Simulation summary

Sc3NiAl5 (space group P-62m) was studied in DFT (LDA), where its computed band-gap energy equals 0.00 eV.
YLa<sub>3</sub>Ba<sub>3</sub>Te<sub>8</sub> (space group R-3m) was studied in r2SCAN+rVV10, where its Y–Te nearest-neighbor distance equals 3.14 angstrom, its La–Te nearest-neighbor distance equals 3.23 angstrom and its Ba–Te nearest-neighbor distance equals 3.43 angstrom.
GaPtCuO<sub>4</sub> (space group Imma) was studied in DFT (r2SCAN), where its density-of-states mass of conduction electrons equals 0.66 mₑ, its conduction band effective density of states N<sub>c</sub> at 300 K equals 1.4e+19 per cm³, its E<sub>CB2</sub> − E<sub>CB1</sub> equals 0.73 eV, its m<sub>h</sub>* equals 5.1 mₑ, its valence-band density-of-states effective mass equals 10 mₑ and its effective density of states in the valence band at 300 K equals 8.5e+20 per cm³.
Within DFT (r2SCAN), amorphous As27Ge18Se55 (remark: a learned potential made the glass) is found to have a dielectric constant κ (static) of 10.333.
C16H8O10Sc2 (space group I4122) was studied in r2SCAN+rVV10, where its incompressibility equals 38 GPa.
In<sub>2</sub>Pu (space group Cmmm) (+2.25% biaxial strain in the (100) plane) was studied in HSEsol (remark: not the ground state), where its density of states N(E) averaged over approximately E<sub>F</sub> ± 0.4 eV equals 0.438 states/eV per atom.
Within DFT (r2SCAN), the (11-20) layered hexagonal MoMgN<sub>2</sub> surface (7.2 Å film) is found to have a surface electron affinity (EA) of 3.42 eV.
Within hybrid DFT (HSE06), chalcopyrite lithium indium telluride is found to have a computed lowest direct bandgap of 2.29 eV. As measured, it has a band gap of 1.46 eV (chalcopyrite).
Ga<sub>3</sub>RhSc<sub>3</sub>Ge<sub>2</sub> (space group P-62m) was studied in DFT (r2SCAN), where its ħω_p equals 2.76 eV, its root-mean-square Fermi velocity equals 4.43 ×10⁵ m/s, its figure of merit ρ<sub>0λ</sub> equals 29.5 ×10⁻¹⁶ Ω m², its smallest intraband plasma frequency equals 2.67 eV, its plasma frequency along the direction where it is highest equals 2.94 eV and its ρ<sub>0λ</sub> along the best axis equals 22.7 ×10⁻¹⁶ Ω m².
C<sub>18</sub>H<sub>36</sub>Cl<sub>4</sub>N<sub>8</sub>O<sub>6</sub>Pt (space group P-1) was studied in r2SCAN+rVV10, where its heat of formation equals -0.26 eV per atom.
Within DFT (LDA), NaCu3ZrSe2S2 (space group Cmm2) is found to have a cell volume per atom of 20.3 Å3/atom.
Within MS-PBEl, Pb<sub>2</sub>TiMnLa (space group I-4m2) (remark: not the ground state; doubtful: it includes the strain energy of another functional's geometry) is found to have a heat of formation of -0.23 eV per atom.
Within PBEsol+DMFT at 600 K, paramagnetic, Fe2GeO5 (space group P-1) is found to have a maximum instantaneous local moment along a single axis (DMFT) of 4.75 μ_B, a max. long-lived local moment m<sub>z</sub> (DMFT, PM phase) of 4.73 μ_B and an E<sub>g</sub> (DMFT, paramagnetic) of 4.2 eV.
Within hybrid DFT (HSE06), CePtSn (space group Pnma) is found to have a computed band-gap energy of 0.00 eV.
Within DFT (r2SCAN), BaMgAgGe2 (space group I-4m2) is found to have a plasma energy ħω_p of 4.0 eV, a v<sub>F</sub>,rms of 0.74 ×10⁶ m/s, a logarithmic moment ω<sub>ln</sub> of the Eliashberg function of 13 meV, a ħω̄_2 of 17 meV, a λ⟨(ħω)²⟩ of 70 meV² and a λ-weighted median phonon energy of 13 meV.
Within DFT (r2SCAN), Cu<sub>4</sub>Hf<sub>2</sub>ScSi<sub>4</sub> (space group Immm) is found to have a resistivity–mean free path product along the worst axis of 31.2 ×10⁻¹⁶ Ω m².
Within DFT (r2SCAN), PdY<sub>2</sub>SrO<sub>6</sub> (space group P2<sub>1</sub>/c) is found to have an elastic constant C<sub>44</sub> of 54.2 GPa, an elastic constant C<sub>55</sub> of 64.5 GPa, an elastic constant C<sub>66</sub> of 46.7 GPa, an elastic constant C<sub>15</sub> of 0.0 GPa, an elastic constant C<sub>25</sub> of 1.0 GPa and an elastic constant C<sub>35</sub> of -10.4 GPa.
Ba<sub>4</sub>SI<sub>3</sub> (space group P2/c) (wavelength: 1550, thickness: 10) was studied in PBEsol, from the optical spectrum, where its free-carrier plasma frequency ω<sub>p</sub> equals 2.61 eV.
SnZnPb<sub>3</sub>Te<sub>5</sub> (space group R3m) was studied in DFT (PBEsol), where its cell volume per atom equals 30.6 Å3/atom.
C4H10CuIN2 (space group C2/m) was studied in r2SCAN+rVV10 shifted to the HSE06 gap, where its static index of refraction (electronic only) equals 1.77, its electronic part of the relative permittivity (ε<sub>el</sub>) equals 3.14, its index of refraction at 589 nm equals 1.80, its optical anisotropy Δn in the long-wavelength limit equals 0.094, its double refraction for 589 nm light equals 0.106 and its Abbe number equals 36.
AgSn<sub>4</sub>P<sub>6</sub>O<sub>24</sub> (space group P-1) (at 300 K) was studied in DFT (r2SCAN), where its median heat-carrier speed equals 2.7 km/s.
Within rVV10, Sn<sub>2</sub>ZrS<sub>5</sub>Se (space group P3m1) is found to have a hole effective mass (harmonic mean over directions) of 0.324 mₑ, a shear modulus (VRH average) of 21.47 GPa, a VRH-averaged elastic modulus E of 53.97 GPa, an elastic constant C<sub>11</sub> of 116.0 GPa and an elastic constant C<sub>12</sub> of 31.23 GPa.
PdPt<sub>7</sub> (space group Fm-3m) was studied in EAM (force field), where its cell volume per atom equals 15.0 Å3/atom.
the (1 0 0) AlIr<sub>2</sub>HfSr surface (space group I-4m2) (17.0 Å film) was studied in optB88-vdW (remark: doubtful: it includes the strain energy of another functional's geometry), where its surface energy σ equals 1.66 J m-2.
Within DFT (r2SCAN), Sn<sub>3</sub>Ca<sub>4</sub>GeN<sub>8</sub> (space group R-3m) is found to have a tin 5s occupation number per atom of 1.0, an occupied Sn 5s band centre relative to the VBM of -7.57 eV, a tin 5p occupation number per atom of 1.2, an occupied Sn 5p band centre relative to the VBM of -3.21 eV, a germanium 4s occupation number per atom of 1.1 and an occupied Ge 4s band centre relative to the VBM of -8.40 eV.
Zn<sub>3</sub>Cs<sub>2</sub>SiAs<sub>4</sub> (space group C222) was studied in r2SCAN+rVV10, where its energy separation between the two highest valence bands equals 0.01 eV.
Ga<sub>Sn</sub><sup>0</sup> in SnAlGa<sub>5</sub> (space group P4/mmm) (28-atom cell) was studied in HISS, where its density of states N(E) averaged over approximately E<sub>F</sub> ± 0.4 eV equals 0.334 states/eV per atom.
Within DFT (r2SCAN), Bi<sub>2</sub>EuO<sub>4</sub>Br (space group P4/mmm) (at 600 K) is found to have a κ<sub>L</sub> along a in a single 100 nm grain of 4.0 W/(m K), a κ<sub>L</sub> along b in a single 100 nm grain of 4.0 W/(m K) and a lattice contribution to the thermal conductivity along c within one grain of size 100 nm of 0.62 W/(m K).
Within r2SCAN+rVV10, PbGeTe2 (space group Pm) is found to have a κ<sub>ph</sub>,a (300 K, r2SCAN BTE) of 1.60 W/(m K), a κ<sub>L</sub> along b at 300 K (r2SCAN, phonon BTE) of 2.25 W/(m K), a c-axis lattice thermal conductivity at 300 K from the Boltzmann transport equation with r2SCAN of 1.38 W/(m K), a r2SCAN BTE mean free path Λ<sub>50</sub> at 50% thermal conductivity accumulation at 300 K of 10.8 nm, an isotopically pure average lattice thermal conductivity at 300 K (r2SCAN, BTE) of 1.76 W/(m K) and a four-phonon scattering rate of heat-carrying phonons normalized to their total rate at 300 K (Boltzmann equation, r2SCAN functional) of 12.9 %.
HfTe (space group P4/nmm) was studied in r2SCAN+rVV10, where its Hf–Te nearest-neighbor distance equals 2.93 angstrom.
Within r2SCAN+rVV10, MnNiS4 (space group C2/m) is found to have a density of states N(E) averaged over approximately E<sub>F</sub> ± 0.2 eV of 0.259 states/eV per atom, a spin polarisation near the Fermi level of -39.23 % and a maximum local spin moment of 3.001 μ_B.
Within DFT (r2SCAN), amorphous Ti92La8 oxide (remark: a learned potential made the glass) is found to have a dielectric constant κ (static) of 30.800.